In8PdCe2 (P4/mmm) | r²SCAN | net magnetic moment: 0.00 μB/formula unit
CrHfP (Pnma, orthorhombic) | r²SCAN | net magnetic moment: 0.00 μB/formula unit
InMnSr$_{2}$Se$_{5}$ (Cmc2$_{1}$, orthorhombic) | r2SCAN+rVV10 | net magnetic moment: 4.00 μB/formula unit
Sr2YUS6 (P21/c) | r2SCAN+rVV10 | net magnetic moment: 0.00 μB/formula unit
Pt2PdI6 (P-1) | r2SCAN+rVV10 | net magnetic moment: 0.00 μB/formula unit
Ir$_{2}$Ba$_{4}$O$_{9}$ (P$\bar{3}$m1, trigonal) | r²SCAN | net magnetic moment: 4.00 μB/formula unit
V2Fe3Al (P4/mmm) | WC (remark: other calculations of this phase find no net moment) | net magnetic moment: 0.92 μB/formula unit
GaRu$_{3}$Mn$_{3}$Ge (P$\bar{6}$m2, hexagonal) | r²SCAN | net magnetic moment: 0.00 μB/formula unit
Mo$_{3}$Fe$_{3}$Ge$_{2}$ (R32, rhombohedral) | LDA (remark: another spin order may be lower) | net magnetic moment: 3.03 μB/formula unit
rinneite (FeNaK$_{3}$Cl$_{6}$) | r2SCAN+U+rVV10 (remark: the magnetic order is undecided) | net magnetic moment: 0.00 μB/formula unit
2H-AlAgO$_{2}$ | r²SCAN | net magnetic moment: 0.00 μB/formula unit
Th$_{2}$TeI$_{2}$ (R$\bar{3}$m, rhombohedral) | optB86b-vdW | net magnetic moment: 0.00 μB/formula unit
TlCuZrS3 (Cmcm) | HSE06+D3 | net magnetic moment: 0.00 μB/formula unit
ZnFe$_{6}$Si (P4/mmm, tetragonal) | LDA (remark: doubtful: it relaxed to a cell whose proportions differ from the given one's by over 8%; another spin order may be lower) | net magnetic moment: 6.44 μB/formula unit
Sc$_{2}$LiCF$_{3}$ (P6$_{3}$/mmc, hexagonal) | r²SCAN | net magnetic moment: 0.00 μB/formula unit
Al$_{2}$Th$_{3}$C$_{2}$ (I4/mmm, tetragonal) | r²SCAN | net magnetic moment: 0.00 μB/formula unit